Simulation summary

| Crystal | Symmetry | Theory | Remark | K/G | v_l [km s⁻¹] | Transverse speed of sound [km s⁻¹] | Mean sound speed [km s⁻¹] | Debye temperature (Θ_D) [K] | Minimum phonon thermal conductivity [W/m·K] |
|---|---|---|---|---|---|---|---|---|---|
| Ca1 Fe2 O14 P4 | P-1, #2 | r2SCAN+U | - | 1.67 | 6.57 | 3.79 | 4.21 | 547 | 1.5 |
| Nb1 O4 Ti1 | C2/m, #12 | r2SCAN+U | - | 3.14 | 7.39 | 3.50 | 3.93 | 496 | 1.4 |
| FeNiB2 | Amm2 | r2SCAN | metallic, and in good metals electrons carry most of the heat | 1.69 | 8.12 | 4.67 | 5.19 | 773 | 2.4 |
| Ba1 Ga1 Ir2 Sn1 | P4/nmm, #129 | r2SCAN | metallic, and in good metals electrons carry most of the heat | 2.80 | 3.83 | 1.88 | 2.11 | 225 | 0.54 |